First-principles data

| compound | space group | case | functional | remark | E_ads(dissociated H2, adjacent fragments, r2SCAN) [eV] |
|---|---|---|---|---|---|
| Hf5Si4 | P4_12_12, No. 92 | (110) surface plane | r²SCAN | on (110), next to Hf and Si | -1.51 |
| AlBaGaTe4 | P4/nbm, No. 125 | (100) surface plane | r²SCAN | on (100), next to Al, Ba and Te | 1.01 |